Compound	Symmetry	Method	Onset of opposite-spin states below the top of the valence band [eV]	Absolute difference between majority- and minority-spin CBM energies [eV]
MnAg2LaCl8	P-1	r²SCAN+U+rVV10	0.06	2.50
VTi6O12	P-1	r²SCAN+U	2.84	0.30